Si:Ga ([Ga] = 3×10¹³ cm⁻³, strain ε = +0.3%) | VASP (PBEsol) | dopant ionisation energy: 43.2 meV | dopant freeze-out temperature: 54.9 K
GaP:Be (N_Be = 1×10¹⁵ cm⁻³, ε = +0.5%) | VASP (r2SCAN) | dopant ionisation energy: 45.9 meV | RMS radius: 2.45 nm